First-principles data

## MgMn2Te4 (magnesium manganese telluride) in Fd-3m
r2SCAN+rVV10 results
remark: metallic, and in good metals electrons carry most of the heat
bulk over shear modulus: 4.71
longitudinal sound speed: 3.38 km/s
transverse sound speed: 1.37 km/s
mean sound speed: 1.56 km/s
Debye temperature: 151 K
minimum lattice thermal conductivity: 0.36 W/(m K)

## C5H6ClN3 in P2_1/c
HSE06 results
theoretical least direct gap: 4.46 eV
theoretical band gap with spin-orbit coupling: 4.27 eV

## BaLaCuTe2Se in Cmcm
r2SCAN+rVV10 results
mean Bader charge (Ba): 1.42 e
mean Bader charge (La): 1.74 e
mean Bader charge (Cu): 0.21 e
mean Bader charge (Te): -1.10 e
mean Bader charge (Se): -1.18 e

## La2RhPt3As4 (lanthanum rhodium platinum arsenide) in P-4m2
r²SCAN results
mean interband ε2 from 800 to 2500 nm: 31